Computed values

Within r2SCAN+rVV10 with HSE06 band edges, Va_{Se} in monoclinic TeSe5 in No. 5 (4c position, (x, y, z) = (0.11, 0.61, 0.34), growth chemical potentials minimizing the defect's E_form) (remark: further charges may be stable) is found to have a formation energy for EF in the middle of the band gap of 1.06 eV.
Sr on Ag's site in Ag2Ga2TeS3 in C2 (in the growth that favours it most) was studied in r2SCAN with HSE06 band edges, where its formation energy for EF in the middle of the band gap equals 1.30 eV.
Within r2SCAN+rVV10 with HSE06 band edges, Cs_{Na} in tetragonal CsNaTe (cesium sodium telluride) in No. 129 (growth conditions giving the lowest defect formation energy) is found to have a formation energy for EF in the middle of the band gap of 0.84 eV.
Sr_{Ag} in tetragonal AgMg2AlTe4 (silver magnesium aluminum telluride) in No. 121 (growth conditions giving the lowest defect formation energy) was studied in r2SCAN+rVV10 with HSE06 band edges, where its formation energy for EF in the middle of the band gap equals 1.65 eV.
Al_{Ga} in tetragonal ordered CuGa0.5Al0.5Te2 in No. 82 (growth conditions giving the lowest defect formation energy) was studied in r2SCAN+rVV10 with HSE06 band edges, where its formation energy for EF in the middle of the band gap equals 0.00 eV.
S on N's site in Li2CN2 in I4/mmm (in the growth that favours it most) was studied in r2SCAN with HSE06 band edges, where its formation energy for EF in the middle of the band gap equals 3.92 eV.
Li_{Sr} in rhombohedral Ba2SrWO6 (barium strontium tungsten oxide) in No. 148 (growth conditions giving the lowest defect formation energy) was studied in r2SCAN with HSE06 band edges, where its formation energy for EF in the middle of the band gap equals 0.13 eV.
As_{Sb} in cubic ordered GaSb0.125As0.875 in No. 216 (growth conditions giving the lowest defect formation energy) was studied in r2SCAN with HSE06 band edges (remark: Its formation energy is below zero at every Fermi level, so either the crystal takes up this defect in bulk, or a competing phase that would limit it isn't listed), where its formation energy for EF in the middle of the band gap equals -0.36 eV.
Within r2SCAN+rVV10 with HSE06 band edges, interstitial H in 2H-SnS2 in P-3m1 (in the growth that favours it most) (remark: further charges may be stable) is found to have a formation energy for EF in the middle of the band gap of 0.64 eV.
S on Te's site in Cd4TeSeS2 in I-42m (in the growth that favours it most) was studied in r2SCAN+rVV10 with HSE06 band edges, where its formation energy for EF in the middle of the band gap equals -0.10 eV.
Within r2SCAN with HSE06 band edges, Va_{O} in hexagonal Ba5Re3O15Cl in No. 185 (Wyckoff position 12d at (0.13, 0.39, 0.94), chemical potential limit that minimizes the defect formation energy) (remark: further charges may be stable) is found to have a formation energy for EF in the middle of the band gap of -0.73 eV.
Within r2SCAN with HSE06 band edges, H_{i} in cubic ZnBe3Se4 (zinc beryllium selenide) in No. 215 (growth conditions giving the lowest defect formation energy) is found to have a formation energy for EF in the middle of the band gap of 2.23 eV.
Within r2SCAN with HSE06 band edges, H_{i} in hexagonal strontium aluminate in No. 173 (growth conditions giving the lowest defect formation energy) is found to have a formation energy for EF in the middle of the band gap of 0.98 eV.
Br on Se's site in Ba2TeSe2 in I4/mmm (in the growth that favours it most) was studied in r2SCAN+rVV10 with HSE06 band edges, where its formation energy for EF in the middle of the band gap equals 0.89 eV.
S_{O} in monoclinic zirconium dioxide in No. 14 (4e site, x = 0.43, y = 0.17, z = 0.66, in the growth limit that most favours the defect) was studied in r2SCAN with HSE06 band edges (remark: further charges may be stable), where its formation energy for EF in the middle of the band gap equals 2.10 eV.
Within r2SCAN with HSE06 band edges, Va_{Ti} in monoclinic La2Ti2SiO9 in No. 12 (4g (0, 0.24, 0), in the defect's most favourable growth limit) is found to have a formation energy for EF in the middle of the band gap of 3.81 eV.
Within r2SCAN with HSE06 band edges, Zn on Mg's site in MgZn3Se4 in I-42m (in the growth that favours it most) is found to have a formation energy for EF in the middle of the band gap of -0.03 eV.
Within r2SCAN+rVV10 with HSE06 band edges, Va_{N} in triclinic Cd(CH4N2S)2(SCN)2·2H2O in No. 2 (2i site at (0.31, 0.15, 0.08), in equilibrium with the host's decomposition products) is found to have a formation energy for EF in the middle of the band gap of 1.99 eV.
Within r2SCAN+rVV10 with HSE06 band edges, F on Te's site in ZnIn2TeSe3 in P1 (in the growth that favours it most) is found to have a formation energy for EF in the middle of the band gap of 1.22 eV.
Within r2SCAN with HSE06 band edges, Va_{O} in monoclinic barium peroxide in No. 15 (μi fixed by the host's decomposition phases) (remark: further charges may be stable) is found to have a formation energy for EF in the middle of the band gap of 0.11 eV.
Within r2SCAN with HSE06 band edges, N_{In} in monoclinic ordered In0.25Ga0.75N in No. 8 (μi fixed by the host's decomposition phases) is found to have a formation energy for EF in the middle of the band gap of 5.75 eV.
Within r2SCAN with HSE06 band edges, Va_{Zn} in trirutile zinc antimonate (growth conditions giving the lowest defect formation energy) (remark: further charges may be stable) is found to have a formation energy for EF in the middle of the band gap of 4.03 eV.
Within r2SCAN+rVV10 with HSE06 band edges, O on Te's site in BiSiTe3 in R-3 (in the growth that favours it most) is found to have a formation energy for EF in the middle of the band gap of 2.33 eV.
Within r2SCAN with HSE06 band edges, Ag_{i} in ε-silver vanadium oxide in No. 12 (μi fixed by the host's decomposition phases) is found to have a formation energy for EF in the middle of the band gap of 0.22 eV.
Tb_{Y} in orthorhombic BaYAgSe3 (barium yttrium silver selenide) in No. 63 (growth conditions giving the lowest defect formation energy) was studied in r2SCAN+rVV10 with HSE06 band edges, where its formation energy for EF in the middle of the band gap equals 0.05 eV.
Within r2SCAN with HSE06 band edges, O on F's site in Rb2NaAl6F21 in C2 (site 4c at 0.03 0.65 0.29, in the growth that favours it most) (remark: By its imaginary polar vibration the perfect crystal would distort at 0 K, and these numbers are for the undistorted form) is found to have a formation energy for EF in the middle of the band gap of 1.30 eV.
Within r2SCAN with HSE06 band edges, Se_{S} in monoclinic Cu2HgSnSe3S in No. 8 (growth conditions giving the lowest defect formation energy) (remark: Its formation energy is below zero at every Fermi level, so either the crystal takes up this defect in bulk, or a competing phase that would limit it isn't listed) is found to have a formation energy for EF in the middle of the band gap of -0.11 eV.